First-principles data

At the r2SCAN level, Ni2Pt2Al in C2/m shows a unit cell volume (Z = 2) of 130.0 Å³ and a volume per atom of 13.00 Å³.
According to PBEsol, NiAuBi3 in P2_1/m has a unit cell volume (Z = 2) of 240.3 Å³.
According to MEAM (force field), L10 FeNi has a unit cell volume of 23.02 Å³ and a number of atoms in the cell of 2.
At the MACE-MPA-0+D3(BJ) (machine-learned potential) level, Bi2Sb4SeTe8 in Cm shows a unit cell volume (Z = 2) of 955.2 Å³.
At the SevenNet-l3i5 (machine-learned potential) level, Cs2AgPBr6 in Fm-3m shows a unit cell volume (Z = 4) of 1319 Å³.
According to rev-vdW-DF2, CO2 in Pa-3 has a unit cell volume (Z = 4) of 176.0 Å³ and a volume per atom of 14.67 Å³.
According to r²SCAN+rVV10, CaMgZr12O26 in R-3 has a unit cell volume (hexagonal axes, 120 atoms) of 1387 Å³.
According to r2SCAN, TaMnCoAl in F-43m has a unit cell volume of 205.1 Å³ and a number of atoms in the cell of 16.
At the BEEF-vdW level, NbRu3O8 in C2/m shows a unit cell volume of 269.0 Å³ and a number of atoms in the cell of 24.
At the PBE+D3(BJ) level, NbMoS3Se in P3m1 shows a unit cell volume (Z = 1) of 111.2 Å³.
At the PET-OMAD-S (machine-learned potential) level, Na2Al2SSe3 in C2 shows a unit cell volume (16 atoms) of 398.1 Å³ and a volume per atom of 24.88 Å³.
At the r2SCAN level, Sr2Ag3AuIn4 in P-4m2 shows a unit cell volume of 253.5 Å³ and a number of atoms in the cell of 10.
At the PET-OMAD-S (machine-learned potential) level, Pd2In in R3m shows a unit cell volume (hexagonal axes) of 150.6 Å³ and a number of atoms in the cell of 9.
At the PET-OMat-S (machine-learned potential) level, MnRuP4 in P2/m shows a unit cell volume of 83.72 Å³ and a number of atoms in the cell of 6.
According to r2SCAN, FeCoGe2 in R3m has a unit cell volume (hexagonal axes, Z = 15) of 916.2 Å³.
At the PET-MAD-S 1.6 (machine-learned potential) level, RbAlF2Cl2 in P4/mmm shows a unit cell volume of 115.2 Å³, a number of formula units Z of 1 and a volume per atom of 19.19 Å³.
At the r²SCAN+rVV10 level, orthorhombic strontium hafnate in Pnma shows a unit cell volume of 270.6 Å³, a number of formula units Z of 4 and a volume per atom of 13.53 Å³.
At the r2SCAN level, Y8AsP4S3 in R-3m shows a unit cell volume (hexagonal axes) of 1080 Å³ and a number of formula units Z of 3.
According to r²SCAN+D3(BJ)-ATM, Ag2S in Pn-3m has a unit cell volume (6 atoms) of 154.7 Å³.
According to r2SCAN, MgFe6Ge6 in P6/mmm has a unit cell volume (Z = 1) of 179.9 Å³.
According to PBEsol, MgZr4Rh5 in P4/mmm has a unit cell volume (Z = 1) of 168.1 Å³ and a volume per atom of 16.81 Å³.
According to r²SCAN+rVV10, InAlTe3 in Cc has a unit cell volume of 677.8 Å³ and a number of atoms in the cell of 20.
At the r2SCAN level, La8P4Se3 in C2/m shows a unit cell volume (Z = 2) of 891.3 Å³.
At the r2SCAN level, SrZrSO6 in P312 shows a unit cell volume (9 atoms) of 117.8 Å³ and a volume per atom of 13.09 Å³.